DFT results

InAuZr in P63mc, #186 was studied in RPA@r²SCAN, where its ΔHf equals -0.48 eV per atom.

TiSc2O5 in Cmc21, #36 was studied in r2SCAN, where its E above hull equals 0.0 meV per atom, its atomisation energy per atom equals 7.03 eV per atom and its density ρ equals 3.62 g/cm^3.

Within PBE, sinoite (Si2ON2) is found to have a bulk modulus B0 of 131 GPa.

Within r²SCAN+rVV10, TaZr3Se8 in R-3m, #166 is found to have a Ta quadrupolar coupling magnitude of 939 MHz and a highest zero-field quadrupole resonance frequency of the Ta nuclei of 201 MHz.

hexagonal Cu3P was studied in r2SCAN, where its electronic DOS at the Fermi energy equals 0.075 per eV per atom.

C2H10Ce2F10N2 in C2/c, #15 was studied in r²SCAN+rVV10 shifted to the HSE06 gap, where its zero-frequency electronic refractive index equals 1.68, its ε∞ equals 2.82, its real refractive index (589 nm) equals 1.72, its birefringence in the long-wavelength limit equals 0.021, its birefringence Δn at 589 nm equals 0.025 and its reciprocal dispersive power equals 22.

IrCa3O6 in R-3, #148 was studied in r2SCAN, where its average vibrational frequency of the calcium atoms equals 231 cm-1, its average vibrational frequency of the iridium atoms equals 198 cm-1 and its average vibrational frequency of the oxygen atoms equals 421 cm-1.

GaAgSc in C2/m, #12 was studied in r2SCAN, where its electronic DOS at the Fermi energy equals 0.45 per eV per atom.